r2SCAN run on Fe2TiS4 in P-3m1 finished: theoretical density = 3.46 g/cm3, formation energy with respect to competing phases = 59 meV/atom, E_coh per atom = 4.59 eV per atom, Fermi-level density of states = 0.44 per eV per atom
r2SCAN run on Zr28WAl13C14 in P-6 finished: theoretical density = 5.59 g/cm3, E_coh per atom = 6.42 eV per atom, Fermi-level density of states = 0.34 per eV per atom
r2SCAN+U run on W18O49 in P2/m finished: theoretical density = 7.66 g/cm3, formation energy with respect to competing phases = 8 meV/atom, Fermi-level density of states = 0.09 per eV per atom; vs measured: density 7.7 g/cm³ (single crystal, whiskers)
r2SCAN run on VSe in Fm-3m, NSP calculation finished: theoretical density = 6.54 g/cm3, E_coh per atom = 3.75 eV per atom, Fermi-level density of states = 2.159 per eV per atom
HSE06 run on Cs2TlInCl4 in P2/m finished: theoretical density = 3.901 g/cm3, average distance from each atom to its closest neighbor = 3.337 angstrom, cell parameter a = 8.263 angstrom, unit cell dimension b = 4.790 angstrom, c lattice constant = 8.295 angstrom, conventional-cell β = 109.6 deg
r2SCAN+U run on La2ZnFeO6 in R-3 finished: theoretical density = 6.86 g/cm3
r2SCAN+rVV10 run on amorphous 78SiO2·17.1Al2O3·4.9P2O5 (remark: a learned potential made the glass) finished: density (d) = 2.454 g/cm3, Young's modulus E = 75.599 GPa, average cation coordination = 4.040, mean bond length ⟨d⟩ = 1.651 angstrom, ΔE_form = -2.956 eV per atom
r2SCAN run on FeIn2Te4 in Pmn21 finished: theoretical density = 5.45 g/cm3, formation energy with respect to competing phases = 63 meV/atom, E_coh per atom = 2.95 eV per atom
r2SCAN+rVV10 run on amorphous 46.9SnO2·38.9ZnO·14.3Ga2O3 (remark: a learned potential made the glass) finished: mass per unit volume = 6.08 g/cm3
r2SCAN+rVV10 run on amorphous Hf56Al44 oxide (remark: a learned potential made the glass) finished: mass per unit volume = 7.32 g/cm3
r2SCAN+rVV10 run on TaNb2Bi in P4/nmm finished: theoretical density = 11.34 g/cm3, formation energy with respect to competing phases = 41 meV/atom, E_coh per atom = 6.12 eV per atom, Fermi-level density of states = 0.70 per eV per atom
r2SCAN run on AgCu2O4 in C2/m finished: theoretical density = 6.53 g/cm3, E_coh per atom = 3.47 eV per atom, Fermi-level density of states = 0.357 per eV per atom
r2SCAN run on Lu3MgZrN5 in P3m1 finished: theoretical density = 9.03 g/cm3, formation energy with respect to competing phases = 40 meV/atom, E_coh per atom = 6.28 eV per atom
r2SCAN run on Ga8C3N4 in R-3m finished: theoretical density = 6.02 g/cm3, formation energy with respect to competing phases = 293 meV/atom, E_coh per atom = 4.37 eV per atom, Fermi-level density of states = 0.08 per eV per atom
r2SCAN+rVV10 run on Cu3In2GaSe6 in C2 finished: theoretical density = 5.73 g/cm3, formation energy with respect to competing phases = 4 meV/atom, E_coh per atom = 3.62 eV per atom
r2SCAN run on Th3Bi2N2 in C2/m finished: theoretical density = 10.55 g/cm3, formation energy with respect to competing phases = -33 meV/atom, E_coh per atom = 6.06 eV per atom, Fermi-level density of states = 0.02 per eV per atom